Ca2Ni2Zn3 (C2/m) by r2SCAN meta-GGA -> width of hyperbolic range 0.00 eV, mean interband ε2 from 800 to 2500 nm 36
AlCu (No. 191) by r2SCAN meta-GGA -> width of hyperbolic range 0.00 eV, mean interband ε2 from 800 to 2500 nm 33
BiPd3Ca2 (No. 166) by r2SCAN meta-GGA -> width of hyperbolic range 0.00 eV, mean interband ε2 from 800 to 2500 nm 37
PdRuNi2 (No. 123) by r2SCAN meta-GGA -> width of hyperbolic range 0.00 eV, mean interband ε2 from 800 to 2500 nm 96
AgPd2Mg6 (No. 164) by r2SCAN meta-GGA -> width of hyperbolic range 0.00 eV, mean interband ε2 from 800 to 2500 nm 15
InPt4Ba2As3 (No. 115) by r2SCAN meta-GGA -> width of hyperbolic range 0.00 eV, mean interband ε2 from 800 to 2500 nm 32
IrMg2Ge2 (No. 12) by r2SCAN meta-GGA -> width of hyperbolic range 0.00 eV, mean interband ε2 from 800 to 2500 nm 29
RhTi3C2 (No. 194) by r2SCAN meta-GGA -> width of hyperbolic range 0.00 eV, mean interband ε2 from 800 to 2500 nm 34
Ga2PdBa2 (No. 12) by r2SCAN meta-GGA -> width of hyperbolic range 0.00 eV, mean interband ε2 from 800 to 2500 nm 32
Au2AgMg5 (No. 55) by r2SCAN meta-GGA -> width of hyperbolic range 0.00 eV, mean interband ε2 from 800 to 2500 nm 56
Sn5AgCa2 (No. 121) by r2SCAN meta-GGA -> width of hyperbolic range 0.00 eV, mean interband ε2 from 800 to 2500 nm 50